Formula; Space group; Case; Theory; Total moment difference (final − initial) [μB]
CoZnCa3O6; C2/c; neutral vacancy on the O sublattice (VO), 8f (0.13, 0.09, 0.92), under oxygen-rich growth conditions; r²SCAN+U; 2